Formula & Space group & Case & Functional & Remark & Result \\
\hline
La₀.₇B₀.₃O₁.₀₉N₀.₂₇ in contact with 4H-SiC & - & - & r2SCAN with hybrid band edges & a learned potential made the glass & valence band discontinuity (barrier for holes from the semiconductor into the insulator) 0.976 eV \\
Ca2FePdO6 & P21/c & - & r2SCAN+U & - & avg. Bader vol. (Ca) 11.1 Å³; avg. Bader vol. (Fe) 7.0 Å³; avg. Bader vol. (Pd) 10.7 Å³; avg. Bader vol. (O) 12.0 Å³ \\
Cu4CdZnSn2S8 & P-42m & electrons & r2SCAN + SOC & The undoped crystal's own electrons and holes change the coefficient by 10 μV/K or more up to 10¹⁸ per cm³ at 600 K and up to 10¹⁹ at 900 K, and the second set's often at heavier doping and lower temperature too. Those values hang on the gap, and on giving electrons and holes the same relaxation time. r2SCAN usually makes a gap too narrow. HSE06 gives these bands a gap of 1.13 eV & Seebeck coefficient (1e+18 cm⁻³ doping, 300 K) -207 μV K⁻¹; Seebeck coefficient (1e+19 cm⁻³ doping, 300 K) -76 μV K⁻¹; Seebeck coefficient (1e+20 cm⁻³ doping, 300 K) -31 μV K⁻¹ \\
YSc2Ti3Pt3 & Amm2 & - & rVV10+SOC & - & mean atomic volume 19.6 Å³ per atom \\